DFT results

Formula & Functional & Remark & Result \\
\hline
SiSbTeSe glass (atomic ratio Si:Sb:Te:Se = 8:59:28:5) & r2SCAN+rVV10 & a learned potential made the glass & harmonic heat capacity (100 K) 0.172 J/(g K); harmonic heat capacity (150 K) 0.193 J/(g K); harmonic heat capacity (200 K) 0.203 J/(g K); harmonic heat capacity (250 K) 0.208 J/(g K); harmonic heat capacity (300 K) 0.211 J/(g K); harmonic heat capacity (400 K) 0.215 J/(g K) \\
Hf–Si–O glass (29.3 at.% Hf, 4 at.% Si and 66.7 at.% O) & r2SCAN+rVV10 & a learned potential made the glass & harmonic heat capacity (100 K) 0.119 J/(g K); harmonic heat capacity (150 K) 0.178 J/(g K); harmonic heat capacity (200 K) 0.224 J/(g K); harmonic heat capacity (250 K) 0.260 J/(g K); harmonic heat capacity (300 K) 0.286 J/(g K); harmonic heat capacity (400 K) 0.322 J/(g K) \\
amorphous C74H26 at 1.792 g/cm³ & r2SCAN+rVV10 & a learned potential made the glass & harmonic heat capacity (100 K) 0.202 J/(g K); harmonic heat capacity (150 K) 0.369 J/(g K); harmonic heat capacity (200 K) 0.549 J/(g K); harmonic heat capacity (250 K) 0.733 J/(g K); harmonic heat capacity (300 K) 0.914 J/(g K); harmonic heat capacity (400 K) 1.24 J/(g K) \\
Hf–La–O–N glass (26.2 at.% Hf, 12.9 at.% La, 39 at.% O and 21.9 at.% N) & r2SCAN+rVV10 & a learned potential made the glass & harmonic heat capacity (500 K) 0.306 J/(g K); harmonic heat capacity (600 K) 0.314 J/(g K) \\
Si–Al–O–N glass (21.9 at.% Si, 18.6 at.% Al, 35.1 at.% O and 24.4 at.% N) & r2SCAN+rVV10 & a learned potential made the glass & harmonic heat capacity (500 K) 0.983 J/(g K); harmonic heat capacity (600 K) 1.05 J/(g K) \\
Si–Al–Ti–B–O glass (22.8 at.% Si, 4.8 at.% Al, 4.2 at.% Ti, 2.8 at.% B and 65.4 at.% O) & r2SCAN+rVV10 & a learned potential made the glass & harmonic heat capacity (100 K) 0.263 J/(g K); harmonic heat capacity (150 K) 0.414 J/(g K); harmonic heat capacity (200 K) 0.541 J/(g K); harmonic heat capacity (250 K) 0.648 J/(g K); harmonic heat capacity (300 K) 0.737 J/(g K); harmonic heat capacity (400 K) 0.872 J/(g K) \\
AsTe$_{9}$ glass & r2SCAN+rVV10 & a learned potential made the glass & harmonic heat capacity (500 K) 0.202 J/(g K); harmonic heat capacity (600 K) 0.203 J/(g K) \\
Ta–Nb–Zr–Y–O glass (11.6 at.% Ta, 9.1 at.% Nb, 6.7 at.% Zr, 3 at.% Y and 69.6 at.% O) & r2SCAN+rVV10 & a learned potential made the glass & harmonic heat capacity (100 K) 0.159 J/(g K); harmonic heat capacity (150 K) 0.238 J/(g K); harmonic heat capacity (200 K) 0.298 J/(g K); harmonic heat capacity (250 K) 0.343 J/(g K); harmonic heat capacity (300 K) 0.377 J/(g K); harmonic heat capacity (400 K) 0.421 J/(g K) \\
Pb–Al–La–Te–O glass (7.1 at.% Pb, 5.6 at.% Al, 5.6 at.% La, 19.2 at.% Te and 62.4 at.% O) & r2SCAN+rVV10 & a learned potential made the glass & harmonic heat capacity (100 K) 0.174 J/(g K); harmonic heat capacity (150 K) 0.234 J/(g K); harmonic heat capacity (200 K) 0.278 J/(g K); harmonic heat capacity (250 K) 0.311 J/(g K); harmonic heat capacity (300 K) 0.335 J/(g K); harmonic heat capacity (400 K) 0.367 J/(g K) \\
amorphous Nb58Si42 oxide & r2SCAN+rVV10 & a learned potential made the glass; the cells have voids & harmonic heat capacity (500 K) 0.674 J/(g K); harmonic heat capacity (600 K) 0.706 J/(g K) \\
GeTeS glass (atomic ratio Ge:Te:S = 42:20:38) & r2SCAN+rVV10 & a learned potential made the glass & harmonic heat capacity (500 K) 0.355 J/(g K); harmonic heat capacity (600 K) 0.358 J/(g K) \\
Zr–Hf–Si–O–N glass (19.8 at.% Zr, 11.9 at.% Hf, 5.6 at.% Si, 38.9 at.% O and 23.8 at.% N) & r2SCAN+rVV10 & a learned potential made the glass & harmonic heat capacity (500 K) 0.433 J/(g K); harmonic heat capacity (600 K) 0.450 J/(g K) \\